| Crystal | Symmetry | Method | Result |
|---|---|---|---|
| La2Cu2O5 | P42/m | HSE | sizes of the largest moments within atomic spheres (Cu) 0.67 μB; sizes of the largest moments within atomic spheres (O) 0.16 μB |
| PbCuP2O7 | P21/c | HSE | sizes of the largest moments within atomic spheres (Cu) 0.79 μB |
| K4CoO4 | P42/nmc | HSE | sizes of the largest moments within atomic spheres (Co) 3.06 μB; sizes of the largest moments within atomic spheres (O) 0.37 μB |
| Rb4KU3O12 | Im-3m | HSE | sizes of the largest moments within atomic spheres (O) 0.14 μB |
| Ca2CrNb2O8 | P-1 | HSE | sizes of the largest moments within atomic spheres (Cr) 3.06 μB |
| LaCr(PO4)2 | P-3 | HSE | sizes of the largest moments within atomic spheres (Cr) 2.45 μB |
| ytterbium sesquisulfide (Yb2S3) | R-3c | HSE | sizes of the largest moments within atomic spheres (Yb) 0.98 μB |
| (NH4)2Fe3(P2O7)2·2H2O | P21/c | HSE | sizes of the largest moments within atomic spheres (Fe) 3.53 μB |
| Fe5O3F7 | C2 | HSE | sizes of the largest moments within atomic spheres (Fe) 4.04 μB; sizes of the largest moments within atomic spheres (O) 0.27 μB |
| RaGdFe2O5 | P4/mmm | HSE | sizes of the largest moments within atomic spheres (Gd) 6.92 μB; sizes of the largest moments within atomic spheres (Fe) 3.76 μB |
| V3OF11 | P1 | HSE | sizes of the largest moments within atomic spheres (V) 0.74 μB |
| BaZnCo2F8 | P-1 | HSE | sizes of the largest moments within atomic spheres (Co) 2.59 μB |
| K2LiVCl6 | Fm-3m | HSE | sizes of the largest moments within atomic spheres (V) 1.75 μB |
| AgMnScCl6 | P-31c | HSE | sizes of the largest moments within atomic spheres (Mn) 4.50 μB |
| CsIr(PO4)2 | R-3 | HSE | sizes of the largest moments within atomic spheres (Ir) 0.87 μB |
| ZnMnGe2O6 | P21/c | HSE | sizes of the largest moments within atomic spheres (Mn) 4.24 μB |